We ran r2SCAN on Zn₃CuTa₂ in R3̄m and found that its net magnetization is 0.00 μ_B/atom.
We ran r2SCAN on GaZr₂ in I4/mcm (with the lattice vectors of Zr₂Ni) and found that its density of states within about 0.2 eV of the Fermi energy is 0.749 states/eV per atom, its Drude plasma energy ħω_p averaged over directions is 4.114 eV, its basal-plane Drude plasma energy ħω_p is 3.635 eV, its intraband plasma energy for polarisation parallel to the c axis is 4.933 eV, its directionally averaged resistivity–mean free path product is 12.89 10⁻¹⁶ Ω m² and its basal-plane ρλ is 15.73 10⁻¹⁶ Ω m².
We ran PBE on Pd₃CuZr₃Si₂ in P6̄2m (remark: doubtful: it includes the strain energy of another functional's geometry) and found that its formation energy per atom is -0.80 eV per atom.
We ran PET-OMAD-S (machine-learned potential) on SnHfSe₄ in I4̄ and found that its lowest zone-center optical phonon frequency (negative if imaginary) is 45.63 cm⁻¹.
When LuLi₂SbS₄ in C2 is calculated with an optimally tuned hybrid (PBE-based, with a spin-orbit correction), the excess of the minimum direct energy gap over E_g as predicted by the optimally tuned hybrid is 0.01 eV.
We ran r2SCAN on VTaSr₂O₆ in Fm3̄m and found that its calculated density is 6.70 g cm⁻³, its energy above the lowest-energy combination of other phases is -26 meV/atom, its energy of cohesion is 6.53 eV per atom and its electronic density of states at the Fermi level N(E_F) is 0.17 per eV per atom.
When LaK₃Sb₂ in I4̄2d is calculated with r2SCAN, the formation energy per atom is -0.81 eV per atom.
When ZrSc₂ThSb₂ in P222₁ is calculated with r2SCAN+rVV10 (remark: the magnetic order is undecided), the largest atom-resolved magnetic moment is 0.55 μ_B, the magnetisation μ_0M is 0.00 T, the absolute value of the spin polarization at E_F is 0.0 % and the magnetic energy difference ΔE = E_other − E_FM (lowest-energy other order) is -2.5 meV per magnetic atom.
We ran r2SCAN on MgScGe in Pnma and found that its calculated density is 4.02 g cm⁻³, its energy above the lowest-energy combination of other phases is 33 meV/atom, its energy of cohesion is 3.81 eV per atom and its electronic density of states at the Fermi level N(E_F) is 0.53 per eV per atom.
When HgMgS₂ in P4̄m2 ((001) plane strained biaxially by +2%) is calculated with PBE, the reciprocal of the direction-averaged inverse hole effective mass is 0.356 m0, the strain energy is 2.801 meV/atom and the average in-plane stress (tensile positive) is 0.910 GPa.
We ran HSE06+D3 on PbPdO2 in Imma and found that its net magnetization is 0.00 μ_B/atom.
When CdNa₆O₄ in P6₃mc is calculated with r2SCAN, the calculated density is 3.34 g cm⁻³, the energy above the lowest-energy combination of other phases is 38 meV/atom and the energy of cohesion is 3.05 eV per atom.